Calculations on C8H6Cl3NO (space group Pc) with r2SCAN+rVV10 yield a per-atom electron population of the occupied N(2p) states of 3.8, a VBM-referenced center of mass of the occupied N 2p partial DOS of -6.03 eV, a per-atom electron population of the occupied Cl(3p) states of 5.0 and a VBM-referenced center of mass of the occupied Cl 3p partial DOS of -3.45 eV.

Calculations on C7H6O4S (space group P21/c) with r2SCAN+rVV10 yield a per-atom electron population of the occupied S(3p) states of 3.7 and a VBM-referenced center of mass of the occupied S 3p partial DOS of -2.97 eV.

Calculations on Y3Fe6CoNi2 (space group R-3m) with r²SCAN yield a per-atom electron population of the occupied Ni(3d) states of 8.8 and a DOS-weighted average of E − E_F over occupied Ni 3d states of -2.27 eV.

Calculations on Fr2Pt3S4 (space group Fmmm) with r2SCAN+rVV10 yield a per-atom electron population of the occupied Pt(5d) states of 8.7, a VBM-referenced center of mass of the occupied Pt 5d partial DOS of -2.63 eV, a per-atom electron population of the occupied S(3p) states of 4.6 and a VBM-referenced center of mass of the occupied S 3p partial DOS of -3.64 eV.

With r2SCAN+rVV10, we obtain for ZnAuBa2 (space group R3m) a per-atom electron population of the occupied Ba(5p) states of 6.0, a DOS-weighted average of E − E_F over occupied Ba 5p states of -14.36 eV, a per-atom electron population of the occupied Au(5d) states of 9.8, a DOS-weighted average of E − E_F over occupied Au 5d states of -4.77 eV, a per-atom electron population of the occupied Zn(3d) states of 10 and a DOS-weighted average of E − E_F over occupied Zn 3d states of -7.50 eV.

With r²SCAN, we obtain for GaZn5Mg6 (space group Cmmm) a per-atom electron population of the occupied Zn(3d) states of 10, a DOS-weighted average of E − E_F over occupied Zn 3d states of -7.71 eV, a per-atom electron population of the occupied Ga(4s) states of 1.7, a DOS-weighted average of E − E_F over occupied Ga 4s states of -6.42 eV, a per-atom electron population of the occupied Ga(4p) states of 3.6 and a DOS-weighted average of E − E_F over occupied Ga 4p states of -2.95 eV.

With r²SCAN, we obtain for MgB4O7 (space group Cmcm) a per-atom electron population of the occupied B(2p) states of 1.1, a VBM-referenced center of mass of the occupied B 2p partial DOS of -6.15 eV, a per-atom electron population of the occupied O(2p) states of 5.0 and a VBM-referenced center of mass of the occupied O 2p partial DOS of -3.85 eV.

Calculations on Cu2LaSb2O4S2 (space group I4/mmm) with r2SCAN+rVV10 yield a per-atom electron population of the occupied La(5d) states of 1.1, a DOS-weighted average of E − E_F over occupied La 5d states of -4.75 eV, a per-atom electron population of the occupied La(4f) states of 0.2, a DOS-weighted average of E − E_F over occupied La 4f states of -3.44 eV, a per-atom electron population of the occupied Cu(3d) states of 9.6 and a DOS-weighted average of E − E_F over occupied Cu 3d states of -2.38 eV.

With r²SCAN, we obtain for Rh2PdSn (space group P4/mmm) a per-atom electron population of the occupied Sn(5p) states of 2.5 and a DOS-weighted average of E − E_F over occupied Sn 5p states of -4.30 eV.

Calculations on BaGeN2 (space group I-42d) with r²SCAN yield a per-atom electron population of the occupied Ba(5p) states of 5.9, a VBM-referenced center of mass of the occupied Ba 5p partial DOS of -12.22 eV, a per-atom electron population of the occupied Ge(4s) states of 1.0, a VBM-referenced center of mass of the occupied Ge 4s partial DOS of -10.68 eV, a per-atom electron population of the occupied Ge(4p) states of 1.3 and a VBM-referenced center of mass of the occupied Ge 4p partial DOS of -4.00 eV.

Calculations on GaInPtCa (space group C2/m) with r²SCAN yield a per-atom electron population of the occupied Pt(5d) states of 9.1, a DOS-weighted average of E − E_F over occupied Pt 5d states of -3.53 eV, a per-atom electron population of the occupied In(5s) states of 1.2, a DOS-weighted average of E − E_F over occupied In 5s states of -5.82 eV, a per-atom electron population of the occupied In(5p) states of 2.4 and a DOS-weighted average of E − E_F over occupied In 5p states of -2.99 eV.

Calculations on GaPdRhHf (space group F-43m) with r²SCAN yield a per-atom electron population of the occupied Hf(5d) states of 2.8, a DOS-weighted average of E − E_F over occupied Hf 5d states of -3.39 eV, a per-atom electron population of the occupied Rh(4d) states of 8.4, a DOS-weighted average of E − E_F over occupied Rh 4d states of -2.94 eV, a per-atom electron population of the occupied Pd(4d) states of 9.2 and a DOS-weighted average of E − E_F over occupied Pd 4d states of -4.10 eV.

Calculations on NbHfGe2Sb2 (space group P4mm) with r²SCAN yield a per-atom electron population of the occupied Hf(5d) states of 3.3, a DOS-weighted average of E − E_F over occupied Hf 5d states of -2.55 eV, a per-atom electron population of the occupied Nb(4d) states of 4.5, a DOS-weighted average of E − E_F over occupied Nb 4d states of -2.50 eV, a per-atom electron population of the occupied Ge(4s) states of 1.3 and a DOS-weighted average of E − E_F over occupied Ge 4s states of -8.91 eV.

With r²SCAN, we obtain for Ga4Mg7Ba3 (space group C2/m) a per-atom electron population of the occupied Ba(5p) states of 6.0, a DOS-weighted average of E − E_F over occupied Ba 5p states of -13.61 eV, a per-atom electron population of the occupied Ga(4s) states of 1.7, a DOS-weighted average of E − E_F over occupied Ga 4s states of -5.88 eV, a per-atom electron population of the occupied Ga(4p) states of 3.6 and a DOS-weighted average of E − E_F over occupied Ga 4p states of -1.44 eV.

With r²SCAN, we obtain for La2MnScSe5 (space group Cmc21) a per-atom electron population of the occupied Se(4p) states of 4.7 and a DOS-weighted average of E − E_F over occupied Se 4p states of -4.31 eV.

Calculations on ZnCa2SbAs (space group P21/m) with r2SCAN+rVV10 yield a per-atom electron population of the occupied As(4s) states of 1.8, a VBM-referenced center of mass of the occupied As 4s partial DOS of -10.51 eV, a per-atom electron population of the occupied As(4p) states of 4.9 and a VBM-referenced center of mass of the occupied As 4p partial DOS of -2.07 eV.

Calculations on Eu5O10Se2Cl3 (space group C2/m) with r²SCAN yield a per-atom electron population of the occupied Cl(3p) states of 5.5, a VBM-referenced center of mass of the occupied Cl 3p partial DOS of -1.83 eV, a per-atom electron population of the occupied O(2p) states of 4.8 and a VBM-referenced center of mass of the occupied O 2p partial DOS of -2.85 eV.

Calculations on Na8OBr3Cl3 (space group R-3m) with r2SCAN+rVV10 yield a per-atom electron population of the occupied O(2p) states of 5.5, a VBM-referenced center of mass of the occupied O 2p partial DOS of -0.14 eV, a per-atom electron population of the occupied Br(4p) states of 5.7, a VBM-referenced center of mass of the occupied Br 4p partial DOS of -2.56 eV, a per-atom electron population of the occupied Cl(3p) states of 5.8 and a VBM-referenced center of mass of the occupied Cl 3p partial DOS of -3.20 eV.

With r²SCAN, we obtain for GaCo2SrN (space group Cmcm) a per-atom electron population of the occupied Co(3d) states of 7.7, a DOS-weighted average of E − E_F over occupied Co 3d states of -2.33 eV, a per-atom electron population of the occupied Ga(4s) states of 1.4, a DOS-weighted average of E − E_F over occupied Ga 4s states of -6.81 eV, a per-atom electron population of the occupied Ga(4p) states of 2.6 and a DOS-weighted average of E − E_F over occupied Ga 4p states of -2.62 eV.

With r²SCAN, we obtain for Ta4MnSe8 (space group P63/mmc) a per-atom electron population of the occupied Mn(3d) states of 5.4, a DOS-weighted average of E − E_F over occupied Mn 3d states of -3.57 eV, a per-atom electron population of the occupied Ta(5d) states of 4.0, a DOS-weighted average of E − E_F over occupied Ta 5d states of -2.92 eV, a per-atom electron population of the occupied Se(4p) states of 4.4 and a DOS-weighted average of E − E_F over occupied Se 4p states of -3.68 eV.

With r²SCAN, we obtain for Sn2PdRh (space group Pmc21) a per-atom electron population of the occupied Rh(4d) states of 8.5, a DOS-weighted average of E − E_F over occupied Rh 4d states of -2.55 eV, a per-atom electron population of the occupied Pd(4d) states of 9.3, a DOS-weighted average of E − E_F over occupied Pd 4d states of -3.48 eV, a per-atom electron population of the occupied Sn(5s) states of 1.4 and a DOS-weighted average of E − E_F over occupied Sn 5s states of -7.60 eV.

Calculations on Zr2La2O7 (space group Cmc21) with r²SCAN yield a per-atom electron population of the occupied La(5d) states of 1.1, a VBM-referenced center of mass of the occupied La 5d partial DOS of -2.20 eV, a per-atom electron population of the occupied La(4f) states of 0.2, a VBM-referenced center of mass of the occupied La 4f partial DOS of -1.21 eV, a per-atom electron population of the occupied Zr(4d) states of 1.8 and a VBM-referenced center of mass of the occupied Zr 4d partial DOS of -2.67 eV.

With r2SCAN+rVV10, we obtain for C30H8F10N4 (space group P-1) a per-atom electron population of the occupied C(2p) states of 2.4, a VBM-referenced center of mass of the occupied C 2p partial DOS of -6.14 eV, a per-atom electron population of the occupied H(1s) states of 0.7, a VBM-referenced center of mass of the occupied H 1s partial DOS of -7.08 eV, a per-atom electron population of the occupied N(2p) states of 3.3 and a VBM-referenced center of mass of the occupied N 2p partial DOS of -5.24 eV.

Calculations on Ti4CuGa (space group Cmmm) with r²SCAN yield a per-atom electron population of the occupied Ga(4p) states of 2.9 and a DOS-weighted average of E − E_F over occupied Ga 4p states of -2.67 eV.

Calculations on Ga4Zn2Ta (space group I4/mmm) with r²SCAN yield a per-atom electron population of the occupied Ga(4p) states of 2.4 and a DOS-weighted average of E − E_F over occupied Ga 4p states of -4.41 eV.

With r2SCAN+U, we obtain for Np3PtK2O12 (space group R-3m) a per-atom electron population of the occupied Np(5f) states of 3.5, a VBM-referenced center of mass of the occupied Np 5f partial DOS of -1.91 eV, a per-atom electron population of the occupied O(2p) states of 4.6 and a VBM-referenced center of mass of the occupied O 2p partial DOS of -2.74 eV.

With r²SCAN, we obtain for NdSbO4 (space group P21/c) a per-atom electron population of the occupied O(2p) states of 5.0 and a VBM-referenced center of mass of the occupied O 2p partial DOS of -1.84 eV.

Calculations on Mo6YSe4S4 (space group P1) with r²SCAN yield a per-atom electron population of the occupied Y(4d) states of 1.7, a per-atom electron population of the occupied Mo(4d) states of 5.2, a DOS-weighted average of E − E_F over occupied Mo 4d states of -2.52 eV, a per-atom electron population of the occupied Se(4p) states of 4.4, a DOS-weighted average of E − E_F over occupied Se 4p states of -3.55 eV and a per-atom electron population of the occupied S(3p) states of 4.5.

With r²SCAN, we obtain for In2Ag2Ba (space group I4/mmm) a per-atom electron population of the occupied In(5p) states of 2.6 and a DOS-weighted average of E − E_F over occupied In 5p states of -2.16 eV.

With r²SCAN, we obtain for Gd2GeB2O8 (space group Pbcn) a per-atom electron population of the occupied Ge(4p) states of 1.0, a VBM-referenced center of mass of the occupied Ge 4p partial DOS of -3.99 eV, a per-atom electron population of the occupied B(2p) states of 1.0, a VBM-referenced center of mass of the occupied B 2p partial DOS of -5.05 eV, a per-atom electron population of the occupied O(2p) states of 4.9 and a VBM-referenced center of mass of the occupied O 2p partial DOS of -2.44 eV.

With r2SCAN+rVV10, we obtain for C3H16N6O2S3 (space group C2/c) a per-atom electron population of the occupied N(2p) states of 4.0, a VBM-referenced center of mass of the occupied N 2p partial DOS of -5.86 eV, a per-atom electron population of the occupied S(3p) states of 4.5 and a VBM-referenced center of mass of the occupied S 3p partial DOS of -1.29 eV.

Calculations on C5H16Cl2MgO9P2 (space group P-1) with r2SCAN+rVV10 yield a per-atom electron population of the occupied H(1s) states of 0.6, a VBM-referenced center of mass of the occupied H 1s partial DOS of -4.65 eV, a per-atom electron population of the occupied C(2p) states of 3.0, a VBM-referenced center of mass of the occupied C 2p partial DOS of -4.02 eV, a per-atom electron population of the occupied P(3p) states of 1.3 and a VBM-referenced center of mass of the occupied P 3p partial DOS of -5.34 eV.